Computed values

DFT-r2SCAN predicts that KLa(SO$_4$)$_2$·H$_2$O (space group P3$_2$21, no. 154) has a distance to the next conduction band of 0.00 eV, a hole mass of 12 m_e, a hole density of states mass of 16 m_e, an effective density of valence states at 300 K of 1.7e+21 per cm³ and a distance to the next valence band of 0.00 eV.